Calculations on InPdSr in #189 with r²SCAN+D3(BJ)-ATM yield a cell volume V of 220.4 Å³ and a number of atoms in the cell of 9.